{"formula": "Ba2ScIrO6", "sg": "Fm-3m, No. 225", "xc": "r²SCAN", "Curie temperature [K]": 241, "mean field temperature [K]": 323, "Curie Weiss temperature [K]": 323, "magnon bandwidth [meV]": 129}
{"formula": "KMnP4O12", "sg": "C2/m", "xc": "r2SCAN+U", "field gradient Vzz (K) [×10²¹ V/m²]": -0.76, "field gradient's asymmetry (K)": 0.66, "quadrupole coupling size (K) [MHz]": 1.11, "highest NQR line (K) [MHz]": 0.593, "field gradient Vzz (Mn) [×10²¹ V/m²]": -4.84, "field gradient's asymmetry (Mn)": 0.08}
{"formula": "enargite-type Cu3PSe4", "case": "Cr substituting for Cu, Wyckoff position 2a at (0, 0.15, 0), chemical potentials most favourable to the defect", "xc": "r2SCAN with HSE06 band edges", "formation energy with Fermi level in mid gap [eV]": 1.87}
{"formula": "Sr2AgAu6Ga", "sg": "C2/m", "xc": "r²SCAN", "resistivity times mean free path along worst axis [×10⁻¹⁶ Ω m²]": 33.3}
{"formula": "CsMgVO4", "sg": "P21/m, No. 11", "xc": "r²SCAN", "electron density of states mass [m_e]": 5.3, "effective density of conduction states at 300 K [per cm³]": 3e+20, "distance to the next conduction band [eV]": 0.17, "hole mass [m_e]": 3.5, "hole density of states mass [m_e]": 8.4, "effective density of valence states at 300 K [per cm³]": 6.1e+20}
{"formula": "Cu3AsSe4", "sg": "I-42m, No. 121", "xc": "r²SCAN", "rms displacement along one axis at 0 K (Cu) [Å]": 0.052, "rms displacement along one axis at 0 K (As) [Å]": 0.042, "rms displacement along one axis at 0 K (Se) [Å]": 0.044}
{"formula": "ScS1−xAsx (x = 0.267)", "sg": "Fm-3m, No. 225", "case": "configurationally random alloy", "xc": "r²SCAN", "mean nearest neighbour distances (Sc–S) [Å]": 2.64, "mean nearest neighbour distances (Sc–As) [Å]": 2.66}
{"formula": "Ta4Rh3Pd9", "sg": "P-6m2", "xc": "r²SCAN", "absorption of a small sphere in water (400 to 700 nm) [μm²/μm³]": 6.6, "absorption of a small sphere in water (700 to 1350 nm) [μm²/μm³]": 2.2}
{"formula": "Ba2Ho(BO3)2Cl", "sg": "P21/m, No. 11", "xc": "r²SCAN", "electronic permittivity": 3.12, "ionic permittivity": 7.95, "refractive index": 1.77, "birefringence": 0.088, "reflectance below the gap": 0.077, "electronic polarisability [Å³ per formula unit]": 18.8}
{"formula": "SrBeSbH", "sg": "P3m1", "xc": "r²SCAN", "hole mass (harmonic mean over directions) [m_e]": 0.417}
{"formula": "La2Au3GaAl4", "sg": "P-4m2", "xc": "r²SCAN", "resistivity at 300 K (a) [μΩ cm]": 16, "resistivity at 300 K (c) [μΩ cm]": 41}
{"formula": "CrTiMoO6(210) slab", "sg": "P42nm, No. 102", "case": "outermost layer 3 O, subsurface CrTiMo and, on the other side, outermost layer 3 O, subsurface 3 O, CrTiMo and 3 O", "xc": "r2SCAN+U", "mean surface energy [J/m²]": 1.18, "filled surface states above valence top [eV]": 0.45, "mean tensile surface stress averaged over directions [N/m]": 1.0}
{"formula": "ZnVTeO6", "sg": "C2/c, No. 15", "xc": "r²SCAN", "net moment [μB/atom]": 0.11}
{"formula": "beta-CsSb", "sg": "P21/c", "xc": "r2SCAN+rVV10", "mean electron mass [m_e]": 0.60}
{"formula": "MgBi4O8", "sg": "P-1, No. 2", "case": "N substituting for O (next to 3 Bi), substitution level 1/16", "xc": "DFT-LDA", "remark": "doubtful: it includes the strain energy of another functional's geometry", "substitution energy [eV]": 3.89}
{"formula": "Cmcm ZrTe5(010) on F-43m GaAs(111)B", "xc": "r2SCAN+rVV10 with HSE06 band edges", "remark": "this method failed a lab check: a barrier's change between two metals on one substrate", "electron barrier [eV]": 1.14, "hole barrier [eV]": 0.171}
{"formula": "Sr6P3F", "sg": "Cmc21", "xc": "r2SCAN+rVV10", "states at the Fermi level per eV per atom of its element (Sr 4d)": 0.34, "states at the Fermi level per eV per atom of its element (P 3p)": 0.13, "states at the Fermi level per eV per atom of its element (F 2p)": 0.029}
{"formula": "Ba2NiBiN", "sg": "P4/mmm, No. 123", "xc": "r2SCAN+rVV10", "states at Fermi level with spin-orbit coupling [per eV per atom]": 0.36}
{"formula": "CN6O", "sg": "Pnma", "case": "at 4 GPa", "xc": "r2SCAN+D3(BJ)", "lowest optical phonon at the zone centre (negative if imaginary) [cm⁻¹]": 43.49}
{"formula": "La3Rh2PtSn3(10-10) slab", "sg": "P-62m, No. 189", "case": "12.9 Å thick layer", "xc": "vdW-DF2", "density of states within about 0.2 eV of the Fermi level [states/eV per atom]": 0.640}
{"formula": "Al6As5Sb", "sg": "Pmm2", "xc": "GGA-PBEsol", "longitudinal speed of sound in a polycrystal [km/s]": 5.561, "transverse speed of sound in a polycrystal [km/s]": 3.128, "elastic Debye temperature [K]": 360.2}
{"formula": "GeO2(001) slab", "sg": "C2/m, No. 12", "case": "10.6 Å thick layer", "xc": "HSE", "surface energy [J/m2]": 0.58}
{"formula": "BiGaO3(001) slab", "sg": "P21/c, No. 14", "case": "15.1 Å thick layer", "xc": "mBEEF", "calculated smallest direct gap [eV]": 3.477}
{"formula": "Be2GeSiAs4", "sg": "I-4, No. 82", "xc": "LAK", "mean electron mass [m_e]": 0.32}
{"formula": "BaTeO4(10-2) slab", "sg": "P21/c, No. 14", "case": "outermost layer BaO, subsurface O", "xc": "r²SCAN", "outer atoms move out from slab middle (Ba) [Å]": -0.32, "outer atoms move out from slab middle (O) [Å]": -0.05}
{"formula": "CrNi9Ge2", "sg": "P4/mmm, No. 123", "xc": "r²SCAN", "plasma frequency [eV]": 2.17, "rms Fermi velocity [×10⁵ m/s]": 1.76, "resistivity times mean free path [×10⁻¹⁶ Ω m²]": 21.2, "lowest plasma frequency [eV]": 1.87, "highest plasma frequency [eV]": 2.31, "resistivity times mean free path along best axis [×10⁻¹⁶ Ω m²]": 18.7}
{"formula": "BaPd2P4", "sg": "I4/mmm", "xc": "r²SCAN", "phonon energy below which half of the resistivity at 77 K lies [meV]": 9.2}
{"formula": "KFe2Cl6", "sg": "P-1, No. 2", "xc": "r2SCAN+U+rVV10", "volume [Å³/atom]": 26.0}
{"formula": "Na2Pb2O3", "sg": "C2/m, No. 12", "xc": "r2SCAN+rVV10 shifted to the HSE06 gap", "calculated onset above band gap [eV]": 0.43, "onset of direct absorption at 10 per μm [eV]": 3.09, "direct absorption at 589 nm [per μm]": 0.00, "efficiency of an ideal solar cell 0.5 μm thick by direct absorption [%]": 6.7}
{"formula": "InSb (110) (F-43m) covered by NiF2 (110) (P42/mnm)", "xc": "r2SCAN+rVV10", "work of separation [J/m²]": 0.873, "shortest distance across [Å]": 2.28, "interface dipole [eV]": 1.24}
{"formula": "TlNiUTe3", "sg": "Cmcm, No. 63", "xc": "r2SCAN+rVV10", "net moment [μB/atom]": 0.00}
{"formula": "Sc2HfZr6", "sg": "C2/m", "xc": "r²SCAN", "shear modulus [GPa]": 42.3, "Young's modulus [GPa]": 109, "Poisson ratio": 0.29, "density [g/cm³]": 6.40, "hydrostatic bulk modulus [GPa]": 84.7, "universal anisotropy index": 0.17}